{"formula": "(103) Ge1 V1 Zr1 surface", "sg": "I4/mmm", "case": "top layer a half layer of V, then Ge", "xc": "DFT-r2SCAN", "sphere-integrated magnetic moment of the topmost vanadium atoms [μ_B]": 2.19}
{"formula": "(0001) chromium silicon tritelluride surface", "sg": "R3̄", "case": "top layer 3 Te, then Si", "xc": "r²SCAN+rVV10", "sphere-integrated magnetic moment of the topmost chromium atoms [μ_B]": 3.20}
{"formula": "(011̄) C₂H₇GdO₈S surface", "sg": "P1̄", "case": "top layer H (out of HO), then H (out of GdC₂H₂O₂), O, O, H, H, H, GdC₂HO₂ (out of GdC₂H₂O₂), O (out of HO) and O", "xc": "r²SCAN+rVV10", "sphere-integrated magnetic moment of the topmost gadolinium atoms [μ_B]": 6.86}
{"formula": "(110) fcc nickel surface", "case": "top layer Ni, then Ni", "xc": "DFT-r2SCAN", "sphere-integrated magnetic moment of the topmost nickel atoms [μ_B]": 0.91}
{"formula": "(001) As1 Bi1 Mn1 O5 surface", "sg": "P1̄", "case": "top layer a half layer of O, then Mn", "xc": "r²SCAN+U", "sphere-integrated magnetic moment of the topmost manganese atoms [μ_B]": 3.97}
{"formula": "(0001) Cu1 Ni1 surface", "sg": "R3̄m", "case": "top layer Cu, then Ni", "xc": "DFT-r2SCAN", "sphere-integrated magnetic moment of the topmost nickel atoms [μ_B]": 0.72}
{"formula": "(101) B1 Cr1 O4 Pb1 surface", "sg": "Pnma", "case": "top layer B, then Pb", "xc": "r²SCAN+U", "sphere-integrated magnetic moment of the topmost chromium atoms [μ_B]": 2.41}
{"formula": "(011̄2) Cl18 Nb6 Rb2 V1 surface", "sg": "R3̄", "case": "top layer Rb, then Cl", "xc": "r²SCAN+U", "sphere-integrated magnetic moment of the topmost vanadium atoms [μ_B]": 2.47}